Within Boltzmann equation in the hybrid HSE06+D3, La2SeS2 (P-3m1) (temperature: 300) is found to have an average lattice thermal conductivity at 300 K from the Boltzmann transport equation (HSE06) of 4.47 W m⁻¹ K⁻¹, a κL along the lowest-κ direction at 300 K (HSE06, BTE) of 4.20 W m⁻¹ K⁻¹, a lattice thermal conductivity anisotropy ratio κ_max/κ_min at 300 K (BTE, HSE06) of 1.19, a mode-averaged relative phonon linewidth ⟨Γ/ω⟩ (HSE06 + BTE, 300 K) of 1.60 % and an off-diagonal fraction κOD/κL at 300 K from phonon Boltzmann transport at the HSE06 level of 2.00 %.
Within Boltzmann equation in the hybrid HSE06, spinel CuAl5S8 (temperature: 300) is found to have an average lattice thermal conductivity at 300 K from the Boltzmann transport equation (HSE06) of 7.70 W m⁻¹ K⁻¹, a κL along the lowest-κ direction at 300 K (HSE06, BTE) of 7.70 W m⁻¹ K⁻¹, a lattice thermal conductivity anisotropy ratio κ_max/κ_min at 300 K (BTE, HSE06) of 1.00, a mode-averaged relative phonon linewidth ⟨Γ/ω⟩ (HSE06 + BTE, 300 K) of 1.62 % and an off-diagonal fraction κOD/κL at 300 K from phonon Boltzmann transport at the HSE06 level of 5.62 %.